DFT results

1. GeSb4Se4 (P3m1): r2SCAN+D4 net magnetic moment 0.00 μB/formula unit
2. D03 Fe<sub>3</sub>Si: PBEsol net magnetic moment 4.73 μB/formula unit
3. Mo<sub>2</sub>Br<sub>7</sub>Cl (Cm, No. 8): r2SCAN+rVV10 (remark: another spin order may be lower) net magnetic moment 2.0 μB/formula unit
4. Rb<sub>2</sub>Si<sub>4</sub>O<sub>9</sub> (P-1, No. 2): MS2 net magnetic moment 0.00 μB/formula unit
5. intermetallic Fe<sub>2</sub>Co<sub>2</sub>Al<sub>7</sub> (C2/m, No. 12): r2SCAN net magnetic moment 5.05 μB/formula unit
6. zinc tungsten oxide (ZnW<sub>2</sub>O<sub>6</sub>) (Cc, No. 9): r2SCAN+U net magnetic moment 1.00 μB/formula unit
7. SiTeS (Cc, No. 9): r2SCAN+rVV10 net magnetic moment 0.00 μB/formula unit
8. AgTaSb2S6 (R-3m): r2SCAN+rVV10 net magnetic moment 0.00 μB/formula unit
9. CoRuF6 (R-3): PBE net magnetic moment 5.00 μB/formula unit
10. mercury platinum sulfide (HgPt<sub>3</sub>S<sub>4</sub>) (P2/m, No. 10): r2SCAN net magnetic moment 0.00 μB/formula unit
11. iron gallium silicide (Fe<sub>2</sub>GaSi) (P4/mmm, No. 123): MS-B86bl net magnetic moment 0.00 μB/formula unit
12. chromium cobalt silicide (CrCoSi) (Pnma, No. 62): PBE net magnetic moment 0.00 μB/formula unit
13. NaCl-type ZrS: r2SCAN+rVV10 net magnetic moment 0.00 μB/formula unit
14. intermetallic TiTaMn<sub>2</sub> (P4/mmm, No. 123): r2SCAN net magnetic moment 0.61 μB/formula unit
15. cobalt aluminum oxide (Co<sub>3</sub>AlO<sub>6</sub>) (R3, No. 146): r2SCAN net magnetic moment 0.00 μB/formula unit
16. lanthanum cobalt germanide (LaCoGe<sub>3</sub>) (I4mm, No. 107): BLYP net magnetic moment 0.00 μB/formula unit